Ag3CuPd2Sn2 (space group Pm, No. 6) was studied in PET-OMat-S (machine-learned potential), where its cell volume equals 139.6 Å³, its number of atoms in the cell equals 8 and its volume per atom equals 17.45 Å³.

PbGe3O8 (space group C2/m) was studied in LDA, where its cell volume equals 240.1 Å³ and its number of formula units Z equals 2.

Ag4SnSb (space group P4/mmm, No. 123) was studied in PET-MAD-S 1.6 (machine-learned potential), where its cell volume (Z = 1) equals 121.8 Å³.

Ir4Pt3 (space group Imm2) was studied in PBEsol, where its cell volume (Z = 2) equals 202.7 Å³.

copper (Cu) (space group Fm-3m, No. 225) was studied in PBEsol, where its cell volume equals 45.35 Å³ and its number of atoms in the cell equals 4.

Within rev-vdW-DF2, Ga2SeS (space group P21/m) is found to have a cell volume (8 atoms) of 187.9 Å³.

SrPtSb2 (space group Cmcm, No. 63) was studied in r2SCAN+rVV10, where its cell volume equals 425.0 Å³, its number of formula units Z equals 4 and its volume per atom equals 26.56 Å³.

Within LDA, B2 nickel monoaluminide is found to have a cell volume (Z = 1) of 22.48 Å³.

Cu4I3Br (space group P-43m, No. 215) was studied in GFN1-xTB (tight binding), where its cell volume equals 227.6 Å³, its number of formula units Z equals 1 and its volume per atom equals 28.45 Å³.

Within PET-OMat-S (machine-learned potential), SiSn (space group R-3m, No. 166) is found to have a cell volume (hexagonal axes) of 334.5 Å³ and a number of atoms in the cell of 12.

SrZrNi4Si4 (space group P4mm) was studied in SevenNet-l3i5 (machine-learned potential), where its cell volume (10 atoms) equals 148.5 Å³.

RbClF (space group I4/mmm, No. 139) was studied in r2SCAN+rVV10, where its cell volume equals 288.2 Å³ and its number of formula units Z equals 4.